hexagonal WRh₅ (P-62m, hexagonal) was studied in TM, where its volume of the conventional unit cell equals 83.87 Å³ and its number of atoms in the cell equals 6.
iseite (Mn₂Mo₃O₈) was studied in r2SCAN+rVV10, where its unit cell volume (Z = 2) equals 293.3 Å³.
Within GFN1-xTB (tight binding), fcc Ag is found to have a conventional cell volume (4 atoms) of 75.70 Å³.
Within r2SCAN, tetragonal ordered MgIn₃.₇₅Ga₀.₂₅ (P4/mmm, tetragonal) is found to have a cell volume (20 atoms) of 486.0 Å³ and a volume per atom of 24.30 Å³.
Within LDA, cubic ordered MgTe₀.₂₅Se₀.₇₅ (Pm-3m, cubic) is found to have a unit cell volume of 168.0 Å³ and a number of atoms in the cell of 8.
Within rigid-ion Morse (force field), orthorhombic SnSiO₄ (Cmmm, orthorhombic) is found to have a volume of the conventional unit cell of 121.0 Å³ and a number of formula units Z of 2.
Within r2SCAN+rVV10, rhombohedral ThMo₆Te₃Se₅ (R3, rhombohedral) is found to have a volume of the unit cell (hexagonal axes, 45 atoms) of 1002 Å³.
Within r2SCAN, triclinic La₃AsO₆ (P1, triclinic) is found to have a unit cell volume of 161.5 Å³ and a number of atoms in the cell of 10.